formula & symmetry & system & method & remark & net magnetic moment [μB per atom] \\
\hline
KNbSe2 & P63/mmc & - & r2SCAN+rVV10 & - & 0.00 \\
CrGa$_2$O$_4$ & P$\bar{3}$m1 & - & rVV10 & - & 0.49 \\
FePt$_2$Ni$_8$ & - & film, in (100) orientation,, about 12 Å thick (on the ordered crystal's own axes), with Mn for the outermost Pt & DFT-PBEsol & - & 1.08 \\
NiC$_6$N$_2$H$_4$Br$_2$ & Pmc2$_1$ & - & r2SCAN+rVV10 & - & 0.13 \\
Y$_6$Co$_4$NiPd & I4/mmm & -1.2% uniaxial strain along [100] & HISS & - & 0.20 \\
Sc$_6$Sb$_2$SeBr$_6$ & P$\bar{3}$1m & - & DFT-r2SCAN & - & 0.00 \\
CaNi$_{12}$ & I4/mmm & - & DFT-r2SCAN & - & 0.61 \\
PbGd15O24 & R-3 & - & DFT-r2SCAN & the magnetic order is undecided & 0.00 \\
Cu$_2$Ge$_3$As$_2$Te$_2$ & Imm2 & - & r2SCAN+rVV10 & - & 0.00 \\
MnRhCoSi & F-43m & - & DFT (LDA) & - & 1.24 \\
Fe$_2$Rh$_4$ZnGa & P4/mmm & - & DFT-r2SCAN & - & 1.13 \\
Am2GeMoO8 & I-4 & - & DFT-r2SCAN & - & 1.00 \\
CaNiO3 & I4/mcm & (100) surface, 7.6 Å film & HSEsol & - & 0.27 \\
Ni$_6$AlAs & P4/mmm & - & DFT-r2SCAN & - & 0.04 \\
CoNi$_{12}$Ag$_3$ & P4/mmm & - & DFT-r2SCAN & - & 0.60 \\
CoTi$_4$S$_8$ & C2/m & - & DFT-r2SCAN & the magnetic order is undecided & 0.11 \\
VZnCd$_2$Pb$_3$ & C2/m & - & HSE12 & not the ground state & 0.46 \\
CaFeO$_4$ & I$\bar{4}$ & on the lattice of CaRuO4 & DFT-HSE06 & - & 0.00 \\
huntite-type GdCr$_3$(BO$_3$)$_4$ & - & - & r2SCAN+U & - & 0.80 \\
FeCo$_2$Ni$_2$ & R3m & - & DFT-PBEsol & - & 1.38 \\
Mn$_3$GaO$_6$ & Ia$\bar{3}$ & - & r2SCAN+U & - & 0.00 \\
LaThPb$_6$ & P4/mmm & - & DFT-r2SCAN & - & 0.00 \\
EuIr$_2$B$_2$ & Fddd & - & DFT-r2SCAN & - & 1.37 \\
RbCe$_2$AgSe$_4$ & Cmcm & - & r2SCAN+rVV10 & - & 0.00 \\
LiZn$_3$TaN$_4$ & C2/m & - & DFT-r2SCAN & - & 0.00 \\
SrTa$_2$O$_6$ & C2/c & - & r2SCAN+rVV10 & - & 0.00 \\
BaMoAsO6 & P312 & - & MGGAC & - & 0.11 \\
VNi$_2$Te$_6$ & C2/m & - & DFT-HSE06 & - & 0.21 \\
SiP & P-6c2 & - & r2SCAN+rVV10 & - & 0.00 \\
LiTlMoF6 & P312 & - & DFT-PBEsol & - & 0.22 \\
DyZnGa & P63/mmc & - & DFT-r2SCAN & 4f moments left out & 0.00 \\
PdSe$_2$I & Pmma & - & optB86b-vdW & - & 0.00 \\